Ta$_{2}$Ca$_{2}$O$_{6}$F (Fd$\bar{3}$m) / r²SCAN / Fermi velocity (RMS average): 1.01 10⁵ m/s
AlMoSi (I4mm) / r²SCAN / Fermi velocity (RMS average): 3.03 10⁵ m/s / plasma frequency along the a axis: 3.66 eV / b-axis plasma frequency: 3.66 eV / c-axis plasma energy ħω_p: 2.99 eV